We ran r²SCAN on Bi3 O3 S1 (No. 148) and found that its resistivity times mean free path is 51.5 10⁻¹⁶ Ω m², its resistivity times mean free path, along the best axis is 45.6 10⁻¹⁶ Ω m², its resistivity times mean free path, along the worst axis is 69.5 10⁻¹⁶ Ω m² and its spin polarisation of the current, negative for the minority spin is 0.00 %.